First-principles data

VNi$_{15}$Sn$_{4}$ intermetallic (space group P4/mmm, no. 123) by r²SCAN -> V 3d PDOS at E$_{F}$ (states/eV/V atom) 0.35, Ni 3d PDOS at E$_{F}$ (states/eV/Ni atom) 0.24, Sn 5s PDOS at E$_{F}$ (states/eV/Sn atom) 0.003, Sn 5p PDOS at E$_{F}$ (states/eV/Sn atom) 0.15